DFT results

At the AM05 level, B27 TiSi shows a volume of the unit cell of 115.6 Å³ and a number of formula units Z of 4. At the CHGNet 0.3.0 (machine-learned potential) level, ZrMoSiN (R3m) shows a volume of the unit cell (hexagonal axes, 12 atoms) of 167.9 Å³.